First-principles data

Formula; Space group; Theory; Result
trigonal YAg8In3; P3m1, no. 156; r2SCAN; "mean Y Bader volume 16.6 Å³; mean Ag Bader volume 19.3 Å³; mean In Bader volume 23.2 Å³"
rhombohedral Rb4NaPa3Se8; R-3m, no. 166; r²SCAN+rVV10; "mean Rb Bader volume 28.6 Å³; mean Na Bader volume 9.6 Å³; mean Pa Bader volume 22.4 Å³; mean Se Bader volume 39.0 Å³"